Simulation summary

PET-OMAD-S (machine-learned potential) run on tetragonal NbW3 (P4/mmm) finished: lowest q = 0 optical phonon frequency ν_opt (minus sign if imaginary) = 144.2 1/cm, direction-averaged CLTE at 300 K = 5.091 ppm/K, linear thermal expansivity normal to the c-axis at 300 K = 4.660 ppm/K, linear thermal expansivity along c at 300 K = 5.951 ppm/K, Grüneisen γ(300 K) = 1.615, CP(T = 300 K) = 95.20 J/(mol K)